Computed values

We ran r2SCAN+rVV10 on the calcium cadmium arsenide CaCd2As2 (space group P-3m1) and found that its volume of the unit cell is 119.1 Å³ and its number of formula units Z is 1. When Hf5ZrFe8In2 intermetallic (space group C2/m) is calculated with HSE06, the volume of the unit cell is 482.4 Å³, the number of formula units Z is 2 and the volume per atom is 15.08 Å³. When the lead nickel tungsten oxide Pb2NiWO6 (space group Fm-3m) is calculated with MACE-MPA-0 (machine-learned potential), the volume of the unit cell is 522.6 Å³ and the number of formula units Z is 4. When Al2 As3 N3 P2 (space group Cm) is calculated with PBEsol, the volume of the unit cell is 332.5 Å³ and the number of formula units Z is 2. We ran r2SCAN on the rubidium aluminum hydride RbAlH2 (space group Pnma) and found that its volume of the unit cell (16 atoms) is 341.0 Å³ and its volume per atom is 21.31 Å³. When MgCo4Ge6 (space group I-42m) is calculated with PBEsol, the volume of the unit cell (Z = 2) is 317.6 Å³. When the potassium platinum chloride K2PtCl6 (space group P4/mnc) is calculated with PBEsol, the volume of the unit cell (18 atoms) is 459.1 Å³. We ran r2SCAN on Sr2IrSiSe6 (space group P-1) and found that its volume of the unit cell is 1062 Å³ and its number of formula units Z is 4. When the thallium fluoride TlF (space group Fm-3m) is calculated with optB86b-vdW, the volume of the unit cell is 174.1 Å³ and the number of atoms in the cell is 8. When the strontium mercury oxide SrHg2O2 (space group C2/m) is calculated with r2SCAN+rVV10, the volume of the unit cell (Z = 2) is 195.4 Å³. When the magnesium vanadium oxide Mg3VO4 (space group Pm-3m) is calculated with PBEsol, the volume of the unit cell is 75.26 Å³ and the number of formula units Z is 1. When chalcopyrite CdSnSb2 is calculated with r2SCAN+rVV10, the volume of the unit cell is 551.4 Å³, the number of atoms in the cell is 16 and the volume per atom is 34.46 Å³. When diamond-cubic Ge (space group Fd-3m) is calculated with PBEsol, the volume of the unit cell is 182.4 Å³ and the number of atoms in the cell is 8. When K1 Po2 Sc1 (space group P6_3/mmc) is calculated with HSE06, the volume of the unit cell (Z = 2) is 281.3 Å³. We ran PBE on zinc blende NbN (space group F-43m) and found that its volume of the unit cell (Z = 4) is 108.1 Å³ and its volume per atom is 13.52 Å³. When Cd4 Mg3 S2 Se5 (space group R3m) is calculated with PET-OMat-S (machine-learned potential), the volume of the unit cell (hexagonal axes, Z = 3) is 910.8 Å³. When the mercury indium arsenide HgInAs (space group C2/m) is calculated with PBEsol, the volume of the unit cell is 278.3 Å³, the number of formula units Z is 4 and the volume per atom is 23.19 Å³. We ran r2SCAN on MoTc6C (space group R-3) and found that its volume of the unit cell (hexagonal axes, 24 atoms) is 322.1 Å³ and its volume per atom is 13.42 Å³. We ran HSE06+D3(BJ) on S1 Se3 Ta1 W1 (space group Pm) and found that its volume of the unit cell (6 atoms) is 113.6 Å³ and its volume per atom is 18.94 Å³. When the platinum silver palladium germanide Pt4AgPdGe2 (space group Cm) is calculated with PET-OMAD-S (machine-learned potential), the volume of the unit cell (Z = 2) is 243.3 Å³. When SnSi7C8 (space group P3m1) is calculated with PET-OMAD-S (machine-learned potential), the volume of the unit cell is 176.1 Å³ and the number of atoms in the cell is 16. When the zirconium ruthenium oxide ZrRu2O5 (space group Cmcm) is calculated with r2SCAN, the volume of the unit cell (32 atoms) is 397.1 Å³. When Cu2 S3 Se1 Sn1 Zn1 (space group P1) is calculated with r2SCAN, the volume of the unit cell is 164.8 Å³, the number of formula units Z is 1 and the volume per atom is 20.59 Å³. We ran HSE06 on the sodium gallium arsenide NaGaAs (space group C2/m) and found that its volume of the unit cell (Z = 4) is 281.0 Å³.